GGA-PBEsol gives NiVGeSi (Pmn2₁, #31) a volume of the unit cell (Z = 2) of 101.1 Å³ and a volume per atom of 12.64 Å³.

r²SCAN+rVV10 gives SnAg₂SeS₂ (Cmc2₁, #36) a volume of the unit cell (Z = 4) of 602.9 Å³.

r²SCAN+U predicts that SrMo₂O₁₆P₄ (P2₁/c, #14) has a volume of the unit cell of 588.3 Å³ and a number of formula units Z of 2.

SevenNet-0 (machine-learned potential) gives SnAuPd₂ (Fm3̄m, #225) a volume of the unit cell (16 atoms) of 279.8 Å³ and a volume per atom of 17.49 Å³.

r²SCAN gives rutile-type RuO₂ a volume of the unit cell of 62.94 Å³ and a number of formula units Z of 2.

r²SCANh predicts that SnTi₇O₁₆ (P1, #1) has a volume of the unit cell (24 atoms) of 260.9 Å³.

r²SCAN gives Zn2Sb (P63/mmc) a volume of the unit cell of 121.6 Å³ and a number of atoms in the cell of 6.

r²SCAN gives stannite SnCdAg₂Se₄ a volume of the unit cell (Z = 2) of 448.7 Å³.

r²SCAN+D3(BJ) predicts that AuBr₃ (P1̄, #2) has a volume of the unit cell (8 atoms) of 246.4 Å³.

HSE predicts that SrVAlS4 (P4/nbm) has a volume of the unit cell of 339.4 Å³, a number of formula units Z of 2 and a volume per atom of 24.24 Å³.

r²SCAN predicts that LiAgMnTe2 (P-42m) has a volume of the unit cell (10 atoms) of 268.9 Å³.

GGA-PBEsol predicts that Al₂TbGe₂ (P3̄m1, #164) has a volume of the unit cell of 102.0 Å³, a number of atoms in the cell of 5 and a volume per atom of 20.41 Å³.

rVV10 predicts that HgB₂C₈N₈ (P3̄m1, #164) has a volume of the unit cell of 315.2 Å³, a number of formula units Z of 1 and a volume per atom of 16.59 Å³.

HSE predicts that BiPd₄Pt (C2/m, #12) has a volume of the unit cell (12 atoms) of 195.8 Å³.

PET-OMAD-S (machine-learned potential) predicts that AlGa₃N₄ (Pm, #6) has a volume of the unit cell of 89.22 Å³ and a number of formula units Z of 1.

r²SCAN gives MoSiO₅ (P4/nmm, #129) a volume of the unit cell of 172.2 Å³ and a number of formula units Z of 2.

PBE+U gives double perovskite MoNiSr₂O₆ (I4/m, #87) a volume of the unit cell (20 atoms) of 251.2 Å³.

GGA-PBEsol gives RhTlCs₂F₆ (Fm3̄m, #225) a volume of the unit cell of 771.2 Å³ and a number of formula units Z of 4.

r²SCANh predicts that Be₂ZnMgSe₄ (I4̄2m, #121) has a volume of the unit cell (16 atoms) of 330.9 Å³ and a volume per atom of 20.68 Å³.

r²SCAN predicts that ZnNiCr₂ (P4/mmm, #123) has a volume of the unit cell of 50.27 Å³, a number of atoms in the cell of 4 and a volume per atom of 12.57 Å³.

r²SCAN predicts that NbTi₂C₂ (C2/m, #12) has a volume of the unit cell (20 atoms) of 247.0 Å³ and a volume per atom of 12.35 Å³.

r²SCAN+rVV10 predicts that Mo3SeS3 (R-3) has a volume of the unit cell (hexagonal axes, 42 atoms) of 803.0 Å³ and a volume per atom of 19.12 Å³.

PET-OMAD-S (machine-learned potential) gives V3B4 (Immm) a volume of the unit cell of 116.7 Å³ and a number of atoms in the cell of 14.

rVV10 gives InBiS₃ (Cmc2₁, #36) a volume of the unit cell (20 atoms) of 551.8 Å³.